Computed values

SrSn [Cmcm] was studied in r2SCAN, where its density equals 4.91 g/cm³, its energy above competing phases equals -77 meV/atom, its cohesive energy equals 3.32 eV/atom and its states at Fermi level equals 0.37 per eV per atom. Experiment gives it a density of 5.02 g/cm³ (CrB type, X-ray diffraction). pyrochlore Lu₂Ti₂O₇ was studied in r2SCAN, where its density equals 7.41 g/cm³, its energy above competing phases equals 19 meV/atom and its cohesive energy equals 7.04 eV/atom. Experimentally, it has a density of 7290 kg/m³. Within HSE06@PBE, Al2 As1 Ga1 Sb2 [I4̄m2] is found to have a computed smallest direct gap of 1.038 eV. AlInO3 [R-3c] was studied in r2SCAN, where its hole mass (harmonic mean over directions) equals 5.990 m_e. Within PBE0, GaAl5P6 [Pmm2] (on the lattice of GaAl5As6) is found to have a computed smallest direct gap of 3.130 eV. Within rev-vdW-DF2, Hf1 Si1 Te1 [P3̄m1] is found to have an energy of formation of -0.56 eV/atom. Within HSE06, Ba2 F6 Zn1 [I4/mmm] is found to have a static permittivity of 23.0. Within r2SCAN, Ga3 O12 Sc5 [Ia3̄d] is found to have a density of 4.63 g/cm³, an energy above competing phases of 86 meV/atom and a cohesive energy of 6.25 eV/atom.